DFT results

Ba2PdPtIn4 intermetallic [Amm2, orthorhombic], (100) facet, outermost layer In, subsurface BaPt; r2SCAN; E_vac − EF: 3.74 eV
Mg3Pt12Ga [P4/mmm]; r2SCAN; ε2 at 0.5 eV excluding the intraband (Drude) term: 69; ε2 at 0.75 eV excluding the intraband (Drude) term: 49; ε2 at 1 eV excluding the intraband (Drude) term: 36; ε2 at 1.25 eV excluding the intraband (Drude) term: 35; ε2 at 1.5 eV excluding the intraband (Drude) term: 31; ε2 at 2 eV excluding the intraband (Drude) term: 29